First-principles data

HSE06 predicts that tetragonal magnesium zinc vanadium oxide (Mg6ZnVO8) (space group P4/mmm, no. 123) has a phonon mean free path at which the normalized cumulative κL reaches 0.5 (BTE with HSE06, T = 300 K) of 143.2 nm and a 4-phonon scattering normalised by total scattering for heat-transporting modes at room temperature (phonon Boltzmann equation, HSE06 hybrid DFT) of 6.0 %.